r²SCAN shifted to the HSE06 gap gives Al3GaN4 (#31) an E_onset (direct absorption, α = 1/μm) of 5.03 eV, a calculated offset of the absorption onset above the band gap of 0.07 eV, an E_onset (direct absorption, α = 10/μm) of 5.81 eV, an α_dir(589 nm) of 0.00 per μm and a limiting efficiency of a 0.5-micrometre-thick solar cell based on the direct absorption spectrum of 0.0 %.
r²SCAN shifted to the HSE06 gap gives KBiF6 (P42/mcm) an E_onset (direct absorption, α = 1/μm) of 5.51 eV, a calculated offset of the absorption onset above the band gap of 0.16 eV, an E_onset (direct absorption, α = 10/μm) of 5.84 eV, an α_dir(589 nm) of 0.00 per μm and a limiting efficiency of a 0.5-micrometre-thick solar cell based on the direct absorption spectrum of 0.0 %.
r²SCAN shifted to the HSE06 gap predicts that BaMg2(BO3)2 (P-1) has an E_onset (direct absorption, α = 1/μm) of 6.34 eV, a calculated offset of the absorption onset above the band gap of 0.73 eV, an E_onset (direct absorption, α = 10/μm) of 7.58 eV, an α_dir(589 nm) of 0.00 per μm and a limiting efficiency of a 0.5-micrometre-thick solar cell based on the direct absorption spectrum of 0.0 %.
r²SCAN+rVV10 shifted to the HSE06 gap predicts that C3H6KO7P (P212121) has an E_onset (direct absorption, α = 1/μm) of 6.80 eV, a calculated offset of the absorption onset above the band gap of 0.09 eV, an E_onset (direct absorption, α = 10/μm) of 8.21 eV, an α_dir(589 nm) of 0.00 per μm and a limiting efficiency of a 0.5-micrometre-thick solar cell based on the direct absorption spectrum of 0.0 %.
r²SCAN+rVV10 shifted to the HSE06 gap predicts that H2Cl4 (#8) has an E_onset (direct absorption, α = 1/μm) of 4.61 eV, a calculated offset of the absorption onset above the band gap of 0.43 eV, an E_onset (direct absorption, α = 10/μm) of 5.33 eV, an α_dir(589 nm) of 0.00 per μm and a limiting efficiency of a 0.5-micrometre-thick solar cell based on the direct absorption spectrum of 0.0 %.
r²SCAN+U shifted to the HSE06 gap gives Ga3CoNa3O8 (#166) an E_onset (direct absorption, α = 1/μm) of 3.35 eV, a calculated offset of the absorption onset above the band gap of 0.40 eV, an E_onset (direct absorption, α = 10/μm) of 3.57 eV, an α_dir(589 nm) of 0.00 per μm and a limiting efficiency of a 0.5-micrometre-thick solar cell based on the direct absorption spectrum of 2.1 %.
r²SCAN+rVV10 shifted to the HSE06 gap gives Rb3LaBr6 (P21/c) an E_onset (direct absorption, α = 1/μm) of 5.92 eV, a calculated offset of the absorption onset above the band gap of 0.09 eV, an E_onset (direct absorption, α = 10/μm) of 6.00 eV, an α_dir(589 nm) of 0.00 per μm and a limiting efficiency of a 0.5-micrometre-thick solar cell based on the direct absorption spectrum of 0.0 %.
r²SCAN shifted to the HSE06 gap predicts that Pb8Y6OF32 (R-3) has an E_onset (direct absorption, α = 1/μm) of 5.62 eV, a calculated offset of the absorption onset above the band gap of 0.00 eV, an E_onset (direct absorption, α = 10/μm) of 5.64 eV, an α_dir(589 nm) of 0.00 per μm and a limiting efficiency of a 0.5-micrometre-thick solar cell based on the direct absorption spectrum of 0.0 %.
r²SCAN+rVV10 shifted to the HSE06 gap gives Sn2AgLiBr6 (#146) an E_onset (direct absorption, α = 1/μm) of 3.53 eV, a calculated offset of the absorption onset above the band gap of 0.15 eV, an E_onset (direct absorption, α = 10/μm) of 3.60 eV, an α_dir(589 nm) of 0.00 per μm and a limiting efficiency of a 0.5-micrometre-thick solar cell based on the direct absorption spectrum of 1.1 %.
r²SCAN shifted to the HSE06 gap predicts that Zn2K3CsH8 (#164) has an E_onset (direct absorption, α = 1/μm) of 3.84 eV, a calculated offset of the absorption onset above the band gap of 0.02 eV, an E_onset (direct absorption, α = 10/μm) of 4.70 eV, an α_dir(589 nm) of 0.00 per μm and a limiting efficiency of a 0.5-micrometre-thick solar cell based on the direct absorption spectrum of 0.2 %.
r²SCAN shifted to the HSE06 gap predicts that MgGeB2O6 (#15) has an E_onset (direct absorption, α = 1/μm) of 6.60 eV, a calculated offset of the absorption onset above the band gap of 0.88 eV, an E_onset (direct absorption, α = 10/μm) of 7.47 eV, an α_dir(589 nm) of 0.00 per μm and a limiting efficiency of a 0.5-micrometre-thick solar cell based on the direct absorption spectrum of 0.0 %.
r²SCAN+U shifted to the HSE06 gap gives NiNd2O4 (#64) (remark: 4f levels left out) an E_onset (direct absorption, α = 1/μm) of 4.35 eV, a calculated offset of the absorption onset above the band gap of 0.67 eV, an E_onset (direct absorption, α = 10/μm) of 5.29 eV, an α_dir(589 nm) of 0.00 per μm and a limiting efficiency of a 0.5-micrometre-thick solar cell based on the direct absorption spectrum of 0.0 %.